Computed values

B20 CoSi (space group P2₁3); GFN1-xTB (tight binding); unit cell volume 91.87 Å³; number of formula units Z 4; volume per atom 11.48 Å³
Ti (space group Fm-3m); GGA-PBE; unit cell volume 69.36 Å³; number of atoms in the cell 4; volume per atom 17.34 Å³
Mg4HgO5 (space group I4/m); GGA-PBEsol; unit cell volume 210.1 Å³; number of formula units Z 2; volume per atom 10.51 Å³
TaAl (space group P2₁3); r²SCAN; unit cell volume (Z = 4) 137.0 Å³; volume per atom 17.12 Å³
MnNi₅Ga₆ (space group Immm); GGA-PBEsol (remark: not the ground state); unit cell volume 287.4 Å³; number of atoms in the cell 24
D03 Mn₃Si; DFT-LDA; unit cell volume (16 atoms) 165.8 Å³
In3PAs2 (space group Imm2); GGA-PBEsol; unit cell volume (12 atoms) 327.2 Å³
LiNbSiO₅ (space group C2/c); r²SCAN; unit cell volume 383.4 Å³; number of formula units Z 4
TaRuCo₂ (space group P4/mmm); DFT-LDA; unit cell volume (Z = 1) 48.71 Å³
Zn₂Sn₂As₂PSb (space group P1); r²SCAN; unit cell volume 208.0 Å³; number of formula units Z 1; volume per atom 26.00 Å³
BaHgAsF (space group P4/nmm); vdW-DF3-opt2; unit cell volume 184.6 Å³; number of atoms in the cell 8
CuAu-ordered CuInS2 (space group P-4m2); DFT-LDA; unit cell volume (Z = 1) 81.57 Å³; volume per atom 20.39 Å³